KSnAlF6 (#1) | r2SCAN | isotropically averaged refractive index n(λ → ∞): 1.560